* ZnLaAs (space group P3m1, trigonal): vdW-DF-C09 calculated band gap 0.0 eV
* WSrON2 (space group P1, triclinic), point defect H(i), optimal growth conditions for forming the defect: r2SCAN with HSE06 band edges formation energy with Fermi level in mid gap 0.56 eV